Calculated properties

Formula  Symmetry  Case  experiment  Functional  Remark  Calculated energy gap [eV]
LuCd4O(BO3)3  Cm, no. 8  using the r²SCAN-relaxed structure  -  G0W0@HSE06  -  4.52
Mg3CdO4  Imm2  -  -  rMS-RPBEl  -  2.10
Ba4NbTaO9  P63/m, no. 176  random alloy  -  hybrid DFT (HSE06)  -  5.33
Ag8Bi7GaF32  C2/m  -  -  r2SCAN0  -  4.91
Ho3Ga5O12  Ia-3d  -  -  hybrid DFT (HSE06)  4f levels left out  5.31
CsK2HgF6  P21/c, no. 14  -  -  DFT (r2SCAN)  -  0.47
Ba3B6O11(OH)2  Pc, no. 7  -  -  hybrid DFT (HSE06)  -  6.61
FeMgIn3  Pm-3m, no. 221  -  -  hybrid DFT (HSE06)  not the ground state; doubtful  0.00
In3Ga5Sb8  P3m1, no. 156  -  -  hybrid DFT (HSE06)  -  0.18
Zn3Al2SiO8  C2/m, no. 12  -  -  DFT (r2SCAN)  -  3.12
chalcopyrite ZnSiAs2  -  -  band gap = 1.7 eV (chalcopyrite, 300 K, direct)  DD-r2SCANH with spin-orbit coupling  -  1.75
galena (PbS)  -  ε = +1% along [110], all other strain components zero  unstrained PbS (Fm-3m): band gap = 0.4 eV (298 K)  DFT (r2SCAN)  -  0.68
Cu5SbCl12  C2/m, no. 12  -  -  hybrid DFT (HSE06)  -  0.57
TlHHfF6  P1, no. 1  -  -  hybrid DFT (HSE06)  -  7.02
NiZn2Al6  P-62m, no. 189  (10-10) facet, 17.9 Å thick film  -  hybrid DFT (HSE06)  -  0.00
ScAuGa  P63/mmc, no. 194  (11-20) facet, 6.6 Å thick film  -  DFT-PBEsol  -  0.00